Gd2RhAu (Amm2) by r2SCAN → shortest Gd–Rh bond length 2.81 Å, shortest Rh–Au bond length 2.90 Å
Sr2TiSnO6 (Fm-3m) by r2SCAN → shortest Ti–O bond length 1.95 Å, shortest Sn–O bond length 2.04 Å, shortest Sr–O bond length 2.82 Å
Mg3AuBi (P2_1/m) by r2SCAN → shortest Mg–Au bond length 2.59 Å, shortest Mg–Bi bond length 2.97 Å
C36H42Cr (C2) by r2SCAN+rVV10 → shortest C–H bond length 1.08 Å, distance between nearest carbon atoms 1.38 Å, shortest Cr–C bond length 2.14 Å
olivine-type NaErGeO4 by r2SCAN → shortest Ge–O bond length 1.73 Å, shortest Er–O bond length 2.19 Å, shortest Na–O bond length 2.35 Å
C6H6CdCl2N4 (P21/c) by r2SCAN+rVV10 → shortest N–H bond length 1.02 Å, shortest C–H bond length 1.07 Å, shortest C–N bond length 1.33 Å, shortest H–Cl bond length 2.13 Å, shortest Cd–N bond length 2.33 Å
Ac2BiI2 (R-3m) by r2SCAN+rVV10 → shortest Bi–Ac bond length 3.34 Å, shortest Ac–I bond length 3.42 Å
Li2HgHfF8 (I-4) by r2SCAN → shortest Li–F bond length 1.88 Å, shortest Hf–F bond length 2.07 Å, shortest Hg–F bond length 2.33 Å
LaScTeO6 (P-31c) by r2SCAN → shortest Te–O bond length 1.93 Å, shortest Sc–O bond length 2.11 Å, shortest La–O bond length 2.46 Å
La2YZnO (P4/mmm) by r2SCAN → shortest Y–O bond length 2.34 Å, shortest La–O bond length 2.53 Å, shortest La–Zn bond length 3.44 Å
double perovskite Ba2YReO6 by r2SCAN → shortest Re–O bond length 1.97 Å, shortest Y–O bond length 2.23 Å, shortest Ba–O bond length 2.97 Å
KTlAg2Cl6 (R3) by r2SCAN+rVV10 → shortest Tl–Cl bond length 2.62 Å, shortest Ag–Cl bond length 2.67 Å, shortest K–Cl bond length 2.99 Å
Mg2ZrFe9 (R-3m) by r2SCAN → distance between nearest iron atoms 2.44 Å, shortest Mg–Fe bond length 2.86 Å, shortest Zr–Fe bond length 2.86 Å
Bi2Se2Cl7 (P4/n) by r2SCAN+rVV10 → distance between nearest selenium atoms 2.31 Å, shortest Bi–Cl bond length 2.59 Å
Ca2Co5C4 (Fmmm) by r2SCAN → shortest Co–C bond length 1.93 Å, shortest Ca–C bond length 2.64 Å
CuSbSe (P2_13) by r2SCAN → shortest Cu–Se bond length 2.57 Å, shortest Sb–Se bond length 2.64 Å